Crystal	Space group	Theory	Ratio of POP to total scattering rate for electrons in the pristine crystal at room temperature [%]	Ratio of the maximum n-type power factor along the best axis to the worst-axis power factor at the same carrier concentration (AMSET, 300 K)	n-type PF_max at room temperature (AMSET, best axis) [μW/(cm K²)]	Electrical conductivity σ calculated with AMSET for 10¹⁹ cm⁻³ electron doping at room temperature [S/cm]	μ$_e$ (n = 10¹⁹ cm⁻³, 300 K, AMSET) [cm²/Vs]
monoclinic OsSbTe	P2$_1$/c, No. 14	AMSET without the carriers' screening of phonons (r²SCAN's bands fitted to HSE06's, with spin-orbit coupling)	76	1.9	23.9	34	21